[r2SCAN] tetragonal LaRhPdGe2 [#129]: ħω_p (intraband, unscreened) = 4.08 eV, unscreened plasma energy (minimum over polarisation directions) = 2.06 eV, lowest volume plasmon energy Ep = 13.62 eV, plasmonic figure of merit −ε′/ε″ at 633 nm = 0.11, solar energy absorption of an opaque layer = 43 %, visible transmittance T_vis at a film thickness of 10 nm = 31 %
[r2SCAN] orthorhombic La3Au4Zn4 [#71]: ħω_p (intraband, unscreened) = 4.30 eV, unscreened plasma energy (minimum over polarisation directions) = 3.30 eV, lowest volume plasmon energy Ep = 11.87 eV, plasmonic figure of merit −ε′/ε″ at 633 nm = 0.65, solar energy absorption of an opaque layer = 33 %, visible transmittance T_vis at a film thickness of 10 nm = 34 %
[r2SCAN] tetragonal Pd5Au2Bi [#139]: ħω_p (intraband, unscreened) = 4.20 eV, unscreened plasma energy (minimum over polarisation directions) = 4.05 eV, plasmonic figure of merit −ε′/ε″ at 633 nm = 0.38, solar energy absorption of an opaque layer = 35 %, visible transmittance T_vis at a film thickness of 10 nm = 22 %, width of the photon-energy range with hyperbolic dispersion = 0.00 eV
[r2SCAN] orthorhombic Ca2Pt2Si3 [#63]: ħω_p (intraband, unscreened) = 3.11 eV, unscreened plasma energy (minimum over polarisation directions) = 2.59 eV, lowest volume plasmon energy Ep = 15.94 eV, solar energy absorption of an opaque layer = 54 %, visible transmittance T_vis at a film thickness of 10 nm = 31 %, width of the photon-energy range with hyperbolic dispersion = 0.00 eV
[r2SCAN] hexagonal Ba5Ga2Al3Sn [#187]: ħω_p (intraband, unscreened) = 2.12 eV, unscreened plasma energy (minimum over polarisation directions) = 1.61 eV, lowest volume plasmon energy Ep = 9.91 eV, solar energy absorption of an opaque layer = 50 %, visible transmittance T_vis at a film thickness of 10 nm = 27 %, width of the photon-energy range with hyperbolic dispersion = 0.00 eV
[r2SCAN] monoclinic Sr2Ru2Si2C [#12]: ħω_p (intraband, unscreened) = 3.51 eV, unscreened plasma energy (minimum over polarisation directions) = 2.22 eV, lowest volume plasmon energy Ep = 14.27 eV, solar energy absorption of an opaque layer = 55 %, visible transmittance T_vis at a film thickness of 10 nm = 32 %, width of the photon-energy range with hyperbolic dispersion = 0.00 eV
[r2SCAN] tetragonal PtAu2Zn [#99]: ħω_p (intraband, unscreened) = 7.41 eV, unscreened plasma energy (minimum over polarisation directions) = 7.17 eV, plasmonic figure of merit −ε′/ε″ at 633 nm = 1.0, solar energy absorption of an opaque layer = 28 %, visible transmittance T_vis at a film thickness of 10 nm = 36 %, width of the photon-energy range with hyperbolic dispersion = 0.00 eV
[r2SCAN] hexagonal Hf2BBi [#194]: ħω_p (intraband, unscreened) = 4.91 eV, unscreened plasma energy (minimum over polarisation directions) = 4.36 eV, lowest volume plasmon energy Ep = 17.85 eV, plasmonic figure of merit −ε′/ε″ at 633 nm = 0.20, solar energy absorption of an opaque layer = 43 %, visible transmittance T_vis at a film thickness of 10 nm = 27 %
[r2SCAN] orthorhombic Ru3AlGe2 [#65]: ħω_p (intraband, unscreened) = 5.97 eV, unscreened plasma energy (minimum over polarisation directions) = 5.23 eV, lowest volume plasmon energy Ep = 22.69 eV, solar energy absorption of an opaque layer = 45 %, visible transmittance T_vis at a film thickness of 10 nm = 32 %, width of the photon-energy range with hyperbolic dispersion = 0.00 eV
[r2SCAN] tetragonal MgZrSb [#129]: ħω_p (intraband, unscreened) = 2.99 eV, unscreened plasma energy (minimum over polarisation directions) = 0.72 eV, lowest volume plasmon energy Ep = 15.63 eV, solar energy absorption of an opaque layer = 57 %, visible transmittance T_vis at a film thickness of 10 nm = 24 %, width of the photon-energy range with hyperbolic dispersion = 0.41 eV
[r2SCAN] DyAgPb [P63mc]: ħω_p (intraband, unscreened) = 1.91 eV, unscreened plasma energy (minimum over polarisation directions) = 1.36 eV, lowest volume plasmon energy Ep = 12.75 eV, solar energy absorption of an opaque layer = 48 %, visible transmittance T_vis at a film thickness of 10 nm = 18 %, width of the photon-energy range with hyperbolic dispersion = 0.00 eV
[r2SCAN] tetragonal La2SnSi2 [#127]: ħω_p (intraband, unscreened) = 3.16 eV, unscreened plasma energy (minimum over polarisation directions) = 3.08 eV, lowest volume plasmon energy Ep = 13.46 eV, solar energy absorption of an opaque layer = 42 %, visible transmittance T_vis at a film thickness of 10 nm = 22 %, width of the photon-energy range with hyperbolic dispersion = 0.00 eV